Computed values

| formula | space group | functional | result | experiment |
|---|---|---|---|---|
| La₁₂ScCo₇ | R3̄, #148 | r2SCAN | energy above hull 122 meV/atom; cohesive energy 4.18 eV/atom; states at Fermi level 0.89 per eV per atom; unenhanced Sommerfeld coefficient 42.0 mJ/(mol K²); density 6.31 g/cm³ | - |
| Ti₃Nb | Amm2, #38 | r2SCAN | energy above hull 67 meV/atom; cohesive energy 5.05 eV/atom; states at Fermi level 1.15 per eV per atom; unenhanced Sommerfeld coefficient 10.84 mJ/(mol K²); density 5.60 g/cm³ | Ti0.75Nb0.25 (alloy): Sommerfeld coefficient = 8.45 mJ/(mol K²) (low-temperature specific heat) |
| BaIrAgGa₂ | P4/mmm, #123 | r2SCAN | energy above hull 50 meV/atom; cohesive energy 4.00 eV/atom; states at Fermi level 0.28 per eV per atom; unenhanced Sommerfeld coefficient 3.35 mJ/(mol K²); density 7.88 g/cm³; formation energy with spin-orbit coupling -0.460 eV/atom | - |
| Pd₆Ge₂Sb | P6̄2m, #189 | r2SCAN | energy above hull 36 meV/atom; cohesive energy 4.34 eV/atom; states at Fermi level 0.17 per eV per atom; unenhanced Sommerfeld coefficient 3.60 mJ/(mol K²); density 10.52 g/cm³; formation energy with spin-orbit coupling -0.455 eV/atom | - |
| LaEuTe₂ | R3̄m, #166 | r2SCAN+rVV10 | energy above hull 9 meV/atom; cohesive energy 4.81 eV/atom; states at Fermi level 0.49 per eV per atom; unenhanced Sommerfeld coefficient 4.64 mJ/(mol K²); density 6.71 g/cm³; formation energy with spin-orbit coupling -1.891 eV/atom | - |
| CaMnSb₃ | Pbcm, #57 | r2SCAN | energy above hull 61 meV/atom; cohesive energy 3.09 eV/atom; states at Fermi level 0.23 per eV per atom; unenhanced Sommerfeld coefficient 2.65 mJ/(mol K²); density 5.93 g/cm³; formation energy with spin-orbit coupling -0.496 eV/atom | - |
| Ca₂InGa₂ | C2/m, #12 | r2SCAN | energy above hull 47 meV/atom; cohesive energy 3.00 eV/atom; states at Fermi level 0.36 per eV per atom; unenhanced Sommerfeld coefficient 4.25 mJ/(mol K²); density 4.46 g/cm³ | - |
| Sc₃Ga₂Al | P4/mmm, #123 | r2SCAN | energy above hull 55 meV/atom; cohesive energy 4.13 eV/atom; states at Fermi level 0.41 per eV per atom; unenhanced Sommerfeld coefficient 5.76 mJ/(mol K²); density 4.43 g/cm³ | - |
| LiLa₂Al₃ | R3̄m, #166 | r2SCAN | energy above hull 8 meV/atom; cohesive energy 3.79 eV/atom; states at Fermi level 0.50 per eV per atom; unenhanced Sommerfeld coefficient 7.08 mJ/(mol K²); density 4.46 g/cm³ | - |
| Hf₃Ni₂Zn₃ | P6̄2m, #189 | r2SCAN | energy above hull 39 meV/atom; cohesive energy 4.46 eV/atom; states at Fermi level 0.80 per eV per atom; unenhanced Sommerfeld coefficient 15.12 mJ/(mol K²); density 10.86 g/cm³; formation energy with spin-orbit coupling -0.362 eV/atom | - |
| Zr₄PdSi | P4/mcc, #124 | r2SCAN | energy above hull 32 meV/atom; cohesive energy 5.88 eV/atom; states at Fermi level 0.64 per eV per atom; unenhanced Sommerfeld coefficient 9.06 mJ/(mol K²); density 6.97 g/cm³ | - |
| Y₆ScIn₃ | P2₁/m, #11 | r2SCAN | energy above hull 76 meV/atom; cohesive energy 3.97 eV/atom; states at Fermi level 0.62 per eV per atom; unenhanced Sommerfeld coefficient 14.5 mJ/(mol K²); density 5.35 g/cm³ | - |